DFT results

Compound	Space group	Method	Result	lab value
hexagonal close-packed palladium (Pd)	-	r2SCAN	lowest optical phonon frequency at Γ (imaginary shown as negative) 62.50 cm^-1; isotropically averaged linear thermal expansion coefficient (TEC) at 300 K 12.16 10⁻⁶/K; α$_{⊥c}$(300 K) 13.39 10⁻⁶/K; linear thermal expansion coefficient parallel to the c axis at 300 K 9.704 10⁻⁶/K; macroscopic Grüneisen parameter at 300 K 2.403; constant-pressure heat capacity at 300 K 26.01 J/(mol K)	Pd (Fm-3m): linear thermal expansion coefficient 11.8 10⁻⁶/K (296 K, annealed), linear thermal expansion coefficient 11.1 10⁻⁶/K (mean coefficient), linear thermal expansion coefficient 11.76 10⁻⁶/K (273 to 373 K), Grüneisen parameter 2.23 (derived from expansion, compressibility and heat capacity); Pd (fcc, Fm-3m): heat capacity 25.8 J/(mol K) (293 K)
orthorhombic Mn$_{2}$Co$_{2}$GeSi	No. 26	r2SCAN	formation energy relative to the convex hull 37 meV per atom; crystal binding energy relative to isolated atoms 4.42 eV/atom; electronic DOS g(E$_{F}$) 0.15 per eV per atom; bare Sommerfeld coefficient 2.16 mJ/(mol K²); ρ 7.28 g/cm³	-